Simulation summary

MnLaGeO [P4/nmm, No. 129] by r2SCAN meta-GGA (remark: the magnetic order is undecided) -> total spin moment 3.39 μB/formula unit